DFT results

[M06-SX] SrFeAlSe4 (space group P4/nbm) (remark: another spin order may be lower): total spin moment per formula unit = 5.00 μB
[RPBE] Fe2PtNi9 (space group P4/mmm) (remark: another spin order may be lower): total spin moment per formula unit = 11.41 μB
[r²SCAN+rVV10] Mn2CrTe6 (space group C2/m) (remark: another spin order may be lower): total spin moment per formula unit = 8.69 μB
[r²SCAN+rVV10] Mg7Hg24MoNSe31 (space group R3m) (remark: the magnetic order is undecided): total spin moment per formula unit = 0.00 μB
[r2SCAN meta-GGA] Mn3ZnCN (space group P-3m1): total spin moment per formula unit = 0.00 μB
[r2SCAN meta-GGA] RhIrPt14 (space group Amm2): total spin moment per formula unit = 5.19 μB
[r²SCAN+rVV10] Ge2AsTe3 (space group Immm): total spin moment per formula unit = 0.00 μB
[r²SCAN+U] Na3Ni2HfO6 (space group C2/m): total spin moment per formula unit = 0.00 μB
[DFT (PBEsol)] TiTaO4 (space group P21/c) (remark: other calculations of this phase find no net moment): total spin moment per formula unit = 0.73 μB
[revTPSS] Hf3Os2AuHg (space group Cmmm): total spin moment per formula unit = 0.00 μB
[rev-vdW-DF2] Fe2MnGa (space group Fm-3m) (remark: in its own antiferromagnetic order): total spin moment per formula unit = 0.00 μB
[r2SCAN meta-GGA] CrIrSi2 (space group P21): total spin moment per formula unit = 1.01 μB
[DFT (PBE)] VCr2Si6 (space group C222): total spin moment per formula unit = 0.00 μB
[HSEsol] CaScAl3O7 (space group P-1): total spin moment per formula unit = 0.00 μB
[r²SCAN+U+rVV10] Cr2Br3Cl3 (space group R3): total spin moment per formula unit = 6.0 μB
[DFT-LDA] Rh2Cu3 (space group I4/mmm) (remark: doubtful): total spin moment per formula unit = 0.00 μB
[r2SCAN meta-GGA] Na3CuTa3NbO12 (space group R3): total spin moment per formula unit = 0.00 μB
[WC] TaRuFe4 (space group F-43m): total spin moment per formula unit = 8.20 μB
[r2SCAN meta-GGA] ThTi2N4 (space group P2/c): total spin moment per formula unit = 0.00 μB
[DFT-LDA] Hf2Co3Ni4 (space group C2/m) (remark: other calculations of this phase find no net moment): total spin moment per formula unit = 2.25 μB
[DFT (PBEsol)] ScCrO4 (space group I41/amd): total spin moment per formula unit = 0.99 μB
[DFT (PBE)] Fe2CoPdNi4 (space group Pmmm) (remark: another spin order may be lower): total spin moment per formula unit = 10.23 μB
[r2SCAN meta-GGA] Cs2CdFe(CN)6 (space group Fm-3m): total spin moment per formula unit = 0.00 μB
[r²SCAN+U] La2ScVO6 (space group P21/c): total spin moment per formula unit = 0.00 μB